First-principles data

Formula	Symmetry	Case	Theory	Median mean free path of heat-carrying phonons [nm]	Thermal-conductivity-weighted median phonon group velocity [km s⁻¹]	Thermal-conductivity-weighted median phonon lifetime [ps]
NiAs-type AlP	-	at T = 600 K	r²SCAN	3.7	4.1	0.87
Ba3P4	Fdd2	at 300 K	r2SCAN+rVV10	41	2.0	19
LaGeBO5	P31	at 600 K	r²SCAN	11	3.2	3.4